First-principles data

Calculations on η-Mn$_{3}$N$_{2}$ (-0.8% strain applied along the [001] axis) with PET-OMat-S (machine-learned potential) yield an average volume per atom of 9.7 Å3/atom.